DFT results

MoB2 [Pmmn] / r2SCAN meta-GGA / ΔEf: -0.3 eV atom⁻¹ [measured: MoB2 (phase not stated): formation enthalpy = -23 kcal/mol (298 K)]
Y2InGaC2O2 [P3m1], 1 + 1 superlattice / WC (remark: doubtful: it includes the strain energy of another functional's geometry) / ΔEf: -1.3 eV atom⁻¹
NbO4W [P-421m, tetragonal] / DFT-LDA / ΔEf: -2.6 eV atom⁻¹
B2Co5Sc2W [P4/mbm, tetragonal] / r2SCAN meta-GGA / ΔEf: -0.3 eV atom⁻¹
AgGaHg2S4 [I-4, tetragonal] / r2SCAN meta-GGA / ΔEf: -0.4 eV atom⁻¹
BaGaHSn [P3m1, trigonal] / RPA@r2SCAN / ΔEf: -0.6 eV atom⁻¹
Al3CdGe2Y3 [P-62m, hexagonal] / PET-MAD-S 1.6 (machine-learned potential) / ΔEf: -0.6 eV atom⁻¹
BiGaTiS5 [P21/c] / r2SCAN+rVV10 / ΔEf: -0.9 eV atom⁻¹
AsGaO6Ti [P321, trigonal] / r2SCAN+rVV10 / ΔEf: -2.3 eV atom⁻¹
CNb2Si2Y2 [C2/m, monoclinic] / PET-OMat-S (machine-learned potential) / ΔEf: -0.6 eV atom⁻¹
CoMg3O4 [R-3m, rhombohedral] / r2SCAN+U / ΔEf: -2.6 eV atom⁻¹
stannite-type Cu2GeTe4Zn / DFT (PBEsol) / ΔEf: -0.1 eV atom⁻¹
BiPS4 [Ibca] / rVV10 / ΔEf: -0.3 eV atom⁻¹
Al3Se4 [R-3m, rhombohedral] / r2SCAN+rVV10 / ΔEf: -0.8 eV atom⁻¹
Ca2Ir2Sn3Zn [Cm, monoclinic] / r2SCAN meta-GGA / ΔEf: -0.6 eV atom⁻¹
AlMgRe2 [P4mm, tetragonal] / DFT (PBEsol) / ΔEf: 0.0 eV atom⁻¹
Ag2BeGeS4 [I-4, tetragonal] / mBEEF / ΔEf: -0.5 eV atom⁻¹
Cl3Na5O2Rb2 [I4/mmm, tetragonal] / r2SCAN meta-GGA / ΔEf: -1.7 eV atom⁻¹
AlC2Ti5 [P-6m2, hexagonal] / OFR2 (remark: doubtful: it includes the strain energy of another functional's geometry) / ΔEf: -0.7 eV atom⁻¹
C21H15NS [P-1, triclinic] / r2SCAN+rVV10 / ΔEf: 0.0 eV atom⁻¹
PuS [Pm-3m, cubic] / r2SCAN meta-GGA / ΔEf: -2.0 eV atom⁻¹ [measured: PuS (Fm-3m): formation enthalpy = -105 kcal/mol (298 K)]
Au4CuSn2Sr [R-3m, rhombohedral] / r2SCAN meta-GGA / ΔEf: -0.3 eV atom⁻¹
Hf2NaTe4 [P2/m, monoclinic] / r2SCAN+rVV10 / ΔEf: -1.0 eV atom⁻¹
Cd6S2Se3Te [P31m, trigonal] / rSCAN (remark: doubtful: it includes the strain energy of another functional's geometry) / ΔEf: -0.7 eV atom⁻¹